crystal & space group & theory & remark & Pugh's ratio B/G & longitudinal wave speed c$_{L}$ [km/s] & transverse speed of sound [km/s] & mean sound speed [km/s] & T$_{Debye}$ [K] & κ$_{min}$ [W/mK] & experiment \\
\hline
monoclinic V$_{3}$W$_{4}$Mo$_{4}$ intermetallic & C2/m & r2SCAN & metallic, and in good metals electrons carry most of the heat & 2.31 & 5.79 & 3.04 & 3.40 & 409 & 1.1 & - \\
tetragonal La$_{8}$Ge$_{5}$S & I$\bar{4}$ & r2SCAN & metallic, and in good metals electrons carry most of the heat & 2.07 & 3.76 & 2.04 & 2.28 & 221 & 0.46 & - \\
C13H15O4P & P21 & r2SCAN+rVV10 & - & 2.53 & 3.90 & 1.98 & 2.22 & 318 & 1.0 & - \\
chalcopyrite CdGeP2 & I-42d & r2SCAN & - & 1.90 & 5.25 & 2.92 & 3.25 & 343 & 0.78 & Debye temperature = 340 K (chalcopyrite) \\